DFT results

[r2SCAN meta-GGA] HgTiAs₂O₈ [C2/m, #12]: volume of the conventional unit cell (24 atoms) = 345.8 Å³
[r2SCAN meta-GGA] Fe3Ni4As4 [I-42m]: volume of the unit cell (22 atoms) = 332.4 Å³, volume per atom = 15.11 Å³